First-principles data

| Formula | Space group | System | Theory | Median mean free path of heat-carrying phonons [nm] | Median group velocity of heat-carrying phonons [km s⁻¹] | Median phonon lifetime (heat-carrying modes) [ps] |
|---|---|---|---|---|---|---|
| Ni5(SeO3)4Br2 | P-1 | at 300 K | r2SCAN+U | 40 | 2.4 | 15 |
| cubic perovskite CsCdF3 | Pm-3m | at 300 K | r²SCAN | 4.5 | 2.1 | 2.8 |
| CaPtO3 | Cmcm | at 300 K | r²SCAN | 49 | 3.2 | 14 |
| K2PtAs2 | Cmcm | at 300 K | r2SCAN+rVV10 | 18 | 1.5 | 11 |
| Ca2MnAs2 | Cmc21 | at 600 K | r²SCAN | 12 | 2.4 | 4.1 |
| Li2GeO3 | Cmc21 | at 300 K | r²SCAN | 50 | 3.3 | 15 |
| demicheleite-(I) (BiSI) | - | at 300 K | r2SCAN+rVV10 | 11 | 1.2 | 8.7 |
| CaSeO4 | I41/a | at 600 K | r²SCAN | 5.3 | 3.0 | 1.7 |
| GaOF | P41212 | at 600 K | r²SCAN | 13 | 2.9 | 3.7 |
| Sr2BiIn3O8 | R3m | at 300 K | r²SCAN | 57 | 2.2 | 22 |
| SrMo2O2(P2O7)2 | P21/c | at 600 K | r2SCAN+U | 4.9 | 2.7 | 1.8 |
| Ba2YInSe5 | Cmc21 | at 600 K | r2SCAN+rVV10 | 11 | 1.7 | 5.9 |
| MgGa2Se4 | I-4 | at 300 K | r2SCAN+rVV10 | 79 | 2.1 | 35 |
| NbSe3 | P21/m | at 600 K | r2SCAN+rVV10 | 25 | 2.0 | 11 |
| Sr3Al2As4 | C2/c | at 600 K | r2SCAN+rVV10 | 17 | 2.5 | 5.7 |
| CsCrCl3 | C2/c | at 300 K | r2SCAN+U+rVV10 | 6.3 | 1.8 | 3.6 |